First-principles data

formula	space group	functional	result
LaNbRuGe2	I-4m2, No. 119	r2SCAN meta-GGA	unit cell volume (10 atoms) 197.8 Å³; volume per atom 19.78 Å³
ordered In0.5Ga0.5N	P3m1, No. 156	DFT-LDA	unit cell volume (4 atoms) 52.23 Å³
Au2GeSe3	Cmc21	SevenNet-l3i5+D3(BJ) (machine-learned potential)	unit cell volume (Z = 4) 578.6 Å³
HfZrCO	R3m, No. 160	DFT (PBEsol)	unit cell volume (hexagonal axes) 145.9 Å³; number of formula units Z 3
Hf2NiCu3AlGa	P3m1	vdW-DF3-opt2	unit cell volume 234.1 Å³; number of atoms in the cell 16
BiPd3Te2	P6_3/mmc, No. 194	r2SCAN+rVV10	unit cell volume 261.2 Å³; number of formula units Z 2; volume per atom 21.77 Å³
Ba4PoTe3	Pm-3m, No. 221	r2SCAN+D4	unit cell volume 353.6 Å³; number of atoms in the cell 8
CsAgF5	P4/nmm, No. 129	r2SCAN meta-GGA	unit cell volume (Z = 2) 263.9 Å³